Computed values

Free holes in Ba3MgNb2O9 (barium magnesium niobate) (space group #164) was studied in r2SCAN + spin-orbit coupling, where its Seebeck coefficient at 900 K (doping 1e+18 per cm³) equals 842 μV/K, its Seebeck coefficient at 900 K (doping 1e+19 per cm³) equals 643 μV/K, its Seebeck coefficient at 900 K (doping 1e+20 per cm³) equals 445 μV/K and its Seebeck coefficient at 900 K (doping 1e+21 per cm³) equals 246 μV/K. Within r2SCAN+U, Ba4NpO12Zr3 (space group #229) is found to have a nearest neighbours (Zr–O) of 2.06 Å, a nearest neighbours (Np–O) of 2.20 Å and a nearest neighbours (Ba–O) of 3.02 Å. NbRu6Al5 (space group Immm) was studied in DFT (r2SCAN), where its mean interband ε2 from 800 to 2500 nm equals 31. Ga6IrSr2 (space group #164) was studied in DFT (r2SCAN), where its unscreened plasma energy of free electrons equals 3.81 eV, its least unscreened plasma energy over polarisations equals 3.74 eV, its lowest plasmon equals 13.44 eV, its plasmonic quality −ε1/ε2 at 633 nm equals 0.53, its sunlight absorbed by an opaque piece equals 35 % and its daylight through a 10 nm film equals 25 %. Within DFT (r2SCAN), LiTlO (space group P63mc) (remark: doubtful: it includes the strain energy of another functional's geometry) is found to have a formation energy of -1.21 eV/atom. Co7Ti (space group #187) was studied in DFT (LDA), where its magnetic moment equals 0.91 μB/atom. Within HSE06+D3(BJ), AgC4Cu3N4O4 (space group #2) is found to have a calculated band gap of 3.19 eV. C16H16N2O5Zn (space group #2) was studied in DFT (r2SCAN), where its r2SCAN gap without the coupling equals 3.41 eV.